Simulation summary

Q: What does r²SCAN+rVV10 with HSE06 band edges give for a lanthanum-on-calcium antisite (La_Ca) in CaLaAgTe3 (P21/m) (in the growth limit that most favours this defect)?
A: The charge-state +1 formation energy (EF at the VB maximum) is -0.51 eV and the charge-state 0 formation energy (EF at the VB maximum) is 0.72 eV.

Task: estimate the r²SCAN+rVV10 with HSE06 band edges result for Rb vacancy in RbAgSe4 (P212121) (in the growth that favours it most) (remark: further charges may be stable).
Answer: charge-state 0 formation energy (EF at the VB maximum) 1.46 eV and charge-state -1 formation energy (EF at the VB maximum) 1.58 eV

Task: estimate the r²SCAN with HSE06 band edges result for the aluminum self-interstitial (Al_i) in calcium titanate-type MgAl2O4 (in the growth limit that most favours this defect) (remark: further charges may be stable).
Answer: charge-state +3 formation energy (EF at the VB maximum) -6.42 eV, charge-state +2 formation energy (EF at the VB maximum) -1.31 eV and charge-state +1 formation energy (EF at the VB maximum) 3.58 eV

Task: estimate the r²SCAN with HSE06 band edges result for Ge on Cu's site in BaCu6Ge2S8 (Pbcm) (site 8e at 0.44 0.59 0.55, in the growth that favours it most).
Answer: charge-state +1 formation energy (EF at the VB maximum) 0.26 eV, charge-state 0 formation energy (EF at the VB maximum) 1.30 eV and charge-state -1 formation energy (EF at the VB maximum) 2.77 eV